Simulation summary

crystal; symmetry; functional; remark; result
a-Y–Si–O–N (36 at.% Y, 7.4 at.% Si, 32.3 at.% O and 24.3 at.% N); -; r2SCAN+rVV10; a learned potential made the glass; "vibrational entropy at 300 K 2.43 k_B per atom; zero-point energy 66.9 meV/atom"
Ti5Sn3S; P6_3/mcm, #193; r2SCAN; -; "energy above hull 0.0 meV/atom; cohesive energy 4.72 eV/atom; states at Fermi level 0.61 per eV per atom; unenhanced Sommerfeld coefficient 12.96 mJ/(mol K²); density 6.49 g/cm³; formation energy with spin-orbit coupling -0.706 eV/atom"